With HSE06 + spin-orbit coupling, we obtain for electrons in KYHP3O10 in P-1 a thermoelectric power (TEP) at 300 K with doping of 1e+18 per cubic centimetre of -413 μV K⁻¹, a thermoelectric power (TEP) at 300 K with doping of 1e+19 per cubic centimetre of -221 μV K⁻¹ and a thermoelectric power (TEP) at 300 K with doping of 1e+20 per cubic centimetre of -71 μV K⁻¹.
Calculations on holes in the valence band of trigonal HgO (mercury(II) oxide) in P3221, no. 154 with r2SCAN + spin-orbit coupling yield a thermoelectric power (TEP) at 300 K with doping of 1e+18 per cubic centimetre of 678 μV K⁻¹, a thermoelectric power (TEP) at 300 K with doping of 1e+19 per cubic centimetre of 480 μV K⁻¹, a thermoelectric power (TEP) at 300 K with doping of 1e+20 per cubic centimetre of 287 μV K⁻¹ and a thermoelectric power (TEP) at 300 K with doping of 1e+21 per cubic centimetre of 126 μV K⁻¹.
Calculations on electrons in orthorhombic CaTiO3 in Pnma with r2SCAN + spin-orbit coupling yield a thermoelectric power (TEP) at 300 K with doping of 1e+18 per cubic centimetre of -624 μV K⁻¹, a thermoelectric power (TEP) at 300 K with doping of 1e+19 per cubic centimetre of -428 μV K⁻¹, a thermoelectric power (TEP) at 300 K with doping of 1e+20 per cubic centimetre of -248 μV K⁻¹ and a thermoelectric power (TEP) at 300 K with doping of 1e+21 per cubic centimetre of -101 μV K⁻¹.
Calculations on conduction electrons in monoclinic RbAuI3 in C2/m, no. 12 with r2SCAN + spin-orbit coupling (remark: The undoped crystal's own electrons and holes change the coefficient by 10 μV/K or more up to 10¹⁸ per cm³ at 600 K and up to 10¹⁹ at 900 K, and the second set's often at heavier doping and lower temperature too. Those values hang on the gap, and on giving electrons and holes the same relaxation time. r2SCAN usually makes a gap too narrow. HSE06 gives these bands a gap of 0.79 eV) yield a thermoelectric power (TEP) at 300 K with doping of 1e+18 per cubic centimetre of -466 μV K⁻¹, a thermoelectric power (TEP) at 300 K with doping of 1e+19 per cubic centimetre of -268 μV K⁻¹, a thermoelectric power (TEP) at 300 K with doping of 1e+20 per cubic centimetre of -82 μV K⁻¹ and a thermoelectric power (TEP) at 300 K with doping of 1e+21 per cubic centimetre of -23 μV K⁻¹.
With HSE06 + spin-orbit coupling, we obtain for conduction electrons in monoclinic Sr2Ge3O8 in C2/m, no. 12 a thermoelectric power (TEP) at 300 K with doping of 1e+18 per cubic centimetre of -368 μV K⁻¹, a thermoelectric power (TEP) at 300 K with doping of 1e+19 per cubic centimetre of -181 μV K⁻¹ and a thermoelectric power (TEP) at 300 K with doping of 1e+20 per cubic centimetre of -53 μV K⁻¹.
Calculations on conduction electrons in beta-silver metavanadate in Cm, no. 8 with r2SCAN + spin-orbit coupling yield a thermoelectric power (TEP) at 300 K with doping of 1e+18 per cubic centimetre of -700 μV K⁻¹, a thermoelectric power (TEP) at 300 K with doping of 1e+19 per cubic centimetre of -502 μV K⁻¹, a thermoelectric power (TEP) at 300 K with doping of 1e+20 per cubic centimetre of -305 μV K⁻¹ and a thermoelectric power (TEP) at 300 K with doping of 1e+21 per cubic centimetre of -130 μV K⁻¹.
With HSE06 + spin-orbit coupling, we obtain for conduction electrons in monoclinic NaSbP2S6 in P21, no. 4 a thermoelectric power (TEP) at 300 K with doping of 1e+18 per cubic centimetre of -597 μV K⁻¹, a thermoelectric power (TEP) at 300 K with doping of 1e+19 per cubic centimetre of -399 μV K⁻¹, a thermoelectric power (TEP) at 300 K with doping of 1e+20 per cubic centimetre of -211 μV K⁻¹ and a thermoelectric power (TEP) at 300 K with doping of 1e+21 per cubic centimetre of -63 μV K⁻¹.
Calculations on holes in the valence band of orthorhombic Li3AuS2 in Ibam, no. 72 with r2SCAN + spin-orbit coupling yield a thermoelectric power (TEP) at 300 K with doping of 1e+18 per cubic centimetre of 459 μV K⁻¹, a thermoelectric power (TEP) at 300 K with doping of 1e+19 per cubic centimetre of 269 μV K⁻¹, a thermoelectric power (TEP) at 300 K with doping of 1e+20 per cubic centimetre of 129 μV K⁻¹ and a thermoelectric power (TEP) at 300 K with doping of 1e+21 per cubic centimetre of 46 μV K⁻¹.
Calculations on holes in RbNbO3 in P-1 with r2SCAN + spin-orbit coupling (remark: The holes are so heavy that they may hop rather than move in bands, which the calculation assumes) yield a thermoelectric power (TEP) at 300 K with doping of 1e+18 per cubic centimetre of 694 μV K⁻¹, a thermoelectric power (TEP) at 300 K with doping of 1e+19 per cubic centimetre of 496 μV K⁻¹, a thermoelectric power (TEP) at 300 K with doping of 1e+20 per cubic centimetre of 297 μV K⁻¹ and a thermoelectric power (TEP) at 300 K with doping of 1e+21 per cubic centimetre of 91 μV K⁻¹.
With HSE06 + spin-orbit coupling, we obtain for holes in the valence band of orthorhombic Na3Ca2TaO6 in Fddd, no. 70 a thermoelectric power (TEP) at 300 K with doping of 1e+18 per cubic centimetre of 754 μV K⁻¹, a thermoelectric power (TEP) at 300 K with doping of 1e+19 per cubic centimetre of 556 μV K⁻¹, a thermoelectric power (TEP) at 300 K with doping of 1e+20 per cubic centimetre of 359 μV K⁻¹ and a thermoelectric power (TEP) at 300 K with doping of 1e+21 per cubic centimetre of 172 μV K⁻¹.
Calculations on holes in the valence band of triclinic CaSn2F6 in P-1, no. 2 with HSE06 + spin-orbit coupling yield a thermoelectric power (TEP) at 300 K with doping of 1e+18 per cubic centimetre of 652 μV K⁻¹, a thermoelectric power (TEP) at 300 K with doping of 1e+19 per cubic centimetre of 454 μV K⁻¹, a thermoelectric power (TEP) at 300 K with doping of 1e+20 per cubic centimetre of 260 μV K⁻¹ and a thermoelectric power (TEP) at 300 K with doping of 1e+21 per cubic centimetre of 85 μV K⁻¹.
With HSE06 + spin-orbit coupling, we obtain for holes in the valence band of hexagonal SiO2 (silica) in P6222, no. 180 a thermoelectric power (TEP) at 300 K with doping of 1e+18 per cubic centimetre of 782 μV K⁻¹, a thermoelectric power (TEP) at 300 K with doping of 1e+19 per cubic centimetre of 583 μV K⁻¹, a thermoelectric power (TEP) at 300 K with doping of 1e+20 per cubic centimetre of 387 μV K⁻¹ and a thermoelectric power (TEP) at 300 K with doping of 1e+21 per cubic centimetre of 200 μV K⁻¹.
With r2SCAN + spin-orbit coupling, we obtain for holes in the valence band of rhombohedral ordered Mg0.5Zn0.5O in R-3m, no. 166 a thermoelectric power (TEP) at 300 K with doping of 1e+18 per cubic centimetre of 712 μV K⁻¹, a thermoelectric power (TEP) at 300 K with doping of 1e+19 per cubic centimetre of 515 μV K⁻¹, a thermoelectric power (TEP) at 300 K with doping of 1e+20 per cubic centimetre of 324 μV K⁻¹ and a thermoelectric power (TEP) at 300 K with doping of 1e+21 per cubic centimetre of 185 μV K⁻¹.
With HSE06 + spin-orbit coupling, we obtain for holes in CaTiSiO5 in C2/c a thermoelectric power (TEP) at 300 K with doping of 1e+18 per cubic centimetre of 733 μV K⁻¹, a thermoelectric power (TEP) at 300 K with doping of 1e+19 per cubic centimetre of 535 μV K⁻¹, a thermoelectric power (TEP) at 300 K with doping of 1e+20 per cubic centimetre of 338 μV K⁻¹ and a thermoelectric power (TEP) at 300 K with doping of 1e+21 per cubic centimetre of 154 μV K⁻¹.
With r2SCAN + spin-orbit coupling, we obtain for holes in the valence band of trigonal LiYCu2P2 in P-3m1, no. 164 (remark: The undoped crystal's own electrons and holes change the coefficient by 10 μV/K or more up to 10²⁰ per cm³ at 300 K, up to 10²¹ at 600 K and up to 10²¹ at 900 K, and the second set's often at heavier doping and lower temperature too. Those values, of which some even have their sign reversed, hang on the overlap, and on giving electrons and holes the same relaxation time. r2SCAN can close a real gap. HSE06 gives these bands no gap) a thermoelectric power (TEP) at 300 K with doping of 1e+18 per cubic centimetre of -8 μV K⁻¹, a thermoelectric power (TEP) at 300 K with doping of 1e+19 per cubic centimetre of -8 μV K⁻¹, a thermoelectric power (TEP) at 300 K with doping of 1e+20 per cubic centimetre of -7 μV K⁻¹ and a thermoelectric power (TEP) at 300 K with doping of 1e+21 per cubic centimetre of 22 μV K⁻¹.
With HSE06 + spin-orbit coupling, we obtain for holes in the valence band of rhombohedral SrPdF6 in R-3, no. 148 (remark: The holes are so heavy that they may hop rather than move in bands, which the calculation assumes) a thermoelectric power (TEP) at 300 K with doping of 1e+18 per cubic centimetre of 809 μV K⁻¹, a thermoelectric power (TEP) at 300 K with doping of 1e+19 per cubic centimetre of 611 μV K⁻¹, a thermoelectric power (TEP) at 300 K with doping of 1e+20 per cubic centimetre of 413 μV K⁻¹ and a thermoelectric power (TEP) at 300 K with doping of 1e+21 per cubic centimetre of 216 μV K⁻¹.